compound  space group  method  resistivity ρ$_{a}$ at T = 300 K [uOhm cm]  electrical resistivity along the c axis at 300 K [uOhm cm]  measured
Hf$_{2}$NbTe$_{2}$  No. 139  DFT (r2SCAN)  28  190  -
Nb$_{5}$Si$_{3}$  No. 140  DFT (r2SCAN)  26  24  resistivity 40 μΩ cm